With r2SCAN, we obtain for K₂Cd₃O₄ (space group C2/c) a calculated lowest direct bandgap of 1.24 eV.